Within PBE, Ba3H11Li4Rb2 in I4/mmm is found to have a unit-cell volume (40 atoms) of 674.8 Å³.
Within PBE+D3(BJ), Sn2SSe3 in P2/m is found to have a unit-cell volume (12 atoms) of 298.1 Å³ and a volume per atom of 24.84 Å³.
Within PBEsol, PrRhSi in P4/nmm is found to have a unit-cell volume (Z = 2) of 114.0 Å³ and a volume per atom of 19.00 Å³.
Within mBEEF, AlAuIrZr in F-43m is found to have a unit-cell volume of 265.3 Å³, a number of formula units Z of 4 and a volume per atom of 16.58 Å³.
Within HSE06, BiCl6Li2Tl in R-3 is found to have a unit-cell volume (hexagonal axes, Z = 3) of 891.9 Å³.
Within r²SCAN+rVV10, BiPuTe in I4/mmm is found to have a unit-cell volume of 365.6 Å³ and a number of atoms in the cell of 12.
Within r²SCAN, PbPt2Si2 in P63/mmc is found to have a unit-cell volume of 186.4 Å³ and a number of atoms in the cell of 10.
Within MACE-MPA-0 (machine-learned potential), tetragonal SiS2 in I-42d is found to have a unit-cell volume of 278.6 Å³ and a number of formula units Z of 4.
Co2Ir in Fd-3m was studied in BEEF-vdW, where its unit-cell volume (24 atoms) equals 297.3 Å³ and its volume per atom equals 12.39 Å³.
Within r²SCAN+D4, CuNbBr3Cl3 in R3 is found to have a unit-cell volume (hexagonal axes, Z = 3) of 638.2 Å³.
AlAsBi3Ga3 in Pm was studied in r²SCAN, where its unit-cell volume (8 atoms) equals 237.1 Å³.
Within optB88-vdW, CdCu2HgS4 in P3m1 is found to have a unit-cell volume of 175.5 Å³ and a number of formula units Z of 1.